Formula & Symmetry & Method & Remark & Total spin moment per formula unit [μB] \\
\hline
Ca$_3$Rh$_8$B$_6$ & Fmmm & DFT-r2SCAN & - & 0.00 \\
pyrite-type zinc diselenide & - & r²SCAN+rVV10 & - & 0.00 \\
Mn$_2$Ni$_3$Al$_5$ & C2/m & DFT-r2SCAN & - & 0.00 \\
cubic LaFeO3 & Pm-3m & BLYP & another spin order may be lower & 3.11 \\
ZrInB & R$\bar{3}$m & DFT-r2SCAN & - & 0.00 \\
Mg$_{15}$Zn$_{16}$Al$_2$Si$_{31}$P$_{64}$ & C2 & LAK & - & 0.00 \\
Y$_2$NiGaSn$_5$ & Amm2 & DFT-PBEsol & - & 0.00 \\
LiGa$_2$Al & P4/mmm & DFT-PBEsol & - & 0.00 \\
Ba$_2$LaBiO$_6$ & R$\bar{3}$ & DFT-r2SCAN & - & 0.00 \\
barium tetragermanate (BaGe$_4$O$_9$) & Pca2$_1$ & DFT-r2SCAN & - & 0.00 \\
Zn$_2$Be$_2$Se$_3$S & C2 & DFT-r2SCAN & - & 0.00 \\
MnInGaTe$_4$ & I$\bar{4}$ & DFT-r2SCAN & not the ground state & 5.00 \\